First-principles data

- 1T-HfS2 (P-3m1): LDA unit cell volume (3 atoms) 61.51 Å³
- Bi1 In2 P1 (No. 115): r2SCAN unit cell volume 126.5 Å³, number of atoms in the cell 4
- YGe3 (Cmcm): r2SCAN unit cell volume 331.2 Å³, number of formula units Z 4
- Ga1 Hf1 S2 (No. 166): MACE-MPA-0 (machine-learned potential) volume of the conventional unit cell (hexagonal axes, Z = 3) 311.8 Å³
- Sr2Na2NiO2Se2 (I4/mmm): PET-OMat-S (machine-learned potential) unit cell volume 352.8 Å³, number of formula units Z 2, volume per atom 19.60 Å³
- LaYSc2O8 (Cm): r2SCAN unit cell volume (24 atoms) 297.8 Å³, volume per atom 12.41 Å³
- Co1 Mn1 Zn4 (No. 12): r2SCAN volume of the conventional unit cell (Z = 2) 159.5 Å³
- Cu1 Sn2 Zr6 (No. 63): r²SCAN+rVV10 unit cell volume 756.0 Å³, number of formula units Z 4